BaCu7Ga6 (Ibam) / DFT-r2SCAN / mass density: 7.84 g/cm^3 / formation energy ΔEcp relative to the most competing phases: -30 meV/atom / cohesion energy: 3.58 eV atom⁻¹ / DOS at the Fermi level: 0.21 per eV per atom